Calculated properties

* Ca2CuO3 (space group Immm): r²SCAN+rVV10 volume of the conventional unit cell 147.2 Å³, number of atoms in the cell 12
* Ni3Ti (space group Fmmm, no. 69): r²SCAN+rVV10 volume of the conventional unit cell (16 atoms) 181.5 Å³
* In4P2AsSb (space group Pmm2): PBE volume of the conventional unit cell 236.7 Å³, number of formula units Z 1
* Pb3Ge2Se5 (space group R-3m, no. 166): PBEsol volume of the conventional unit cell (hexagonal axes) 765.2 Å³, number of formula units Z 3, volume per atom 25.51 Å³
* Tl2Se5 (space group I4/m, no. 87): LDA volume of the conventional unit cell (14 atoms) 369.5 Å³
* AgNiTe (space group P4/nmm): r2SCAN volume of the conventional unit cell (6 atoms) 111.8 Å³
* cerium tritelluride (CeTe3) (space group Cmcm, no. 63): r²SCAN+rVV10 volume of the conventional unit cell (Z = 4) 501.1 Å³
* rock-salt zirconium monocarbide: MS2 volume of the conventional unit cell (8 atoms) 103.6 Å³, volume per atom 12.95 Å³
* SnAg3La4 (space group I4/mmm, no. 139): PBEsol volume of the conventional unit cell 436.8 Å³, number of formula units Z 2
* Th2Se5 (space group Pbcn, no. 60): SCAN volume of the conventional unit cell 683.2 Å³, number of atoms in the cell 28
* CsNiBr3 (space group P63/mmc): HSE06 volume of the conventional unit cell 322.7 Å³, number of formula units Z 2
* Mg2HfMoCo4 (space group P4/mmm): r2SCAN volume of the conventional unit cell (Z = 1) 112.0 Å³, volume per atom 14.00 Å³
* germanium monoselenide (GeSe) (space group P63/mmc, no. 194): r²SCAN+rVV10 volume of the conventional unit cell 89.75 Å³, number of formula units Z 2
* Ga6PAs5 (space group C222): GFN1-xTB (tight binding) volume of the conventional unit cell 570.1 Å³, number of atoms in the cell 24
* UCaLi2Cl8 (space group P-1, no. 2): r²SCAN+U volume of the conventional unit cell (12 atoms) 333.4 Å³, volume per atom 27.78 Å³
* Hg2CdTe3 (space group P3m1, no. 156): PET-OMAD-S (machine-learned potential) volume of the conventional unit cell 207.1 Å³, number of formula units Z 1
* AlGaN2 (space group R3m, no. 160): PET-OMat-S (machine-learned potential) volume of the conventional unit cell (hexagonal axes) 268.8 Å³, number of atoms in the cell 24
* Hg5Ag2Tl4Te8 (space group P-1, no. 2): PBEsol volume of the conventional unit cell (19 atoms) 570.0 Å³
* VTa3B4 (space group Pm, no. 6): PBE volume of the conventional unit cell 86.82 Å³, number of formula units Z 1
* MoTeO6 (space group P21, no. 4): r²SCAN+U volume of the conventional unit cell 193.3 Å³, number of atoms in the cell 16
* lead(II) telluride (PbTe) (space group P63/mmc, no. 194): r²SCAN+rVV10 volume of the conventional unit cell 168.7 Å³, number of atoms in the cell 4
* Li7MgGa3Al4O15 (space group C2/m): r2SCAN volume of the conventional unit cell 1012 Å³, number of formula units Z 4
* Cd2Hg2TeS3 (space group Cmm2, no. 35): r²SCAN+rVV10 volume of the conventional unit cell (16 atoms) 439.5 Å³
* SnAuMg4 (space group Pnma, no. 62): r2SCAN volume of the conventional unit cell (24 atoms) 508.8 Å³
* ZnAg2Au3 (space group Cmmm, no. 65): PBEsol volume of the conventional unit cell (Z = 4) 391.5 Å³
* TaKSe3 (space group P63mc, no. 186): r2SCAN volume of the conventional unit cell 287.3 Å³, number of atoms in the cell 10
* GeBrF5 (space group C2/c): r²SCAN+rVV10 volume of the conventional unit cell 447.2 Å³, number of formula units Z 4, volume per atom 15.97 Å³
* ZnGa2SiP4 (space group I-42m): rev-vdW-DF2 volume of the conventional unit cell 316.9 Å³, number of formula units Z 2
* U3Fe2Fr2O13 (space group R-3m, no. 166): r²SCAN+U volume of the conventional unit cell (hexagonal axes, Z = 3) 1094 Å³, volume per atom 18.23 Å³
* wurtzite cadmium sulphide (space group P63mc, no. 186): PBEsol volume of the conventional unit cell 99.26 Å³, number of formula units Z 2
* CdMgNa2F6 (space group R3, no. 146): PBEsol volume of the conventional unit cell (hexagonal axes) 792.8 Å³, number of atoms in the cell 60
* barium thiosilicate (Ba2SiS4) (space group P21/m, no. 11): PBE volume of the conventional unit cell (14 atoms) 406.8 Å³, volume per atom 29.06 Å³